Computed values

Crystal & Space group & Method & Square root of the one-axis MSD of fluorine atoms at 298 K calculated with the r²SCAN functional [Å] \\
\hline
AgZn$_{2}$F$_{5}$ & No. 63 & r²SCAN, harmonic & 0.132 \\